DFT results

Crystal  Space group  Method  Remark  Result
carbon dioxide  No. 166  r2SCAN+D3(BJ)  doubtful: two programs disagree under rVV10  unit cell volume (hexagonal axes) 126.5 Å³; number of formula units Z 3
Ca₃Te₄Y  No. 221  LDA  -  conventional cell volume 231.0 Å³; number of formula units Z 1; volume per atom 28.88 Å³
bowieite (rhodium(III) sulfide)  -  r2SCAN-L  -  unit cell volume (20 atoms) 320.2 Å³
S₃SnSr  No. 160  PET-OMat-S (machine-learned potential)  -  volume of the conventional unit cell (hexagonal axes, Z = 3) 367.8 Å³; volume per atom 24.52 Å³